Calculated properties

Task: estimate the r2SCAN result for MgPtTeO$_{6}$ (space group P$\bar{3}$1c, #163) (T = 600 K).
Answer: phonon frequency below which 50% of the heat is carried 97 cm-1 and phonon frequency below which 90% of the heat is carried 174 cm-1